DFT results

tetragonal NbTiHfN3 (I4mm) was studied in PBEsol, where its unit-cell volume equals 126.2 Å³ and its number of formula units Z equals 2.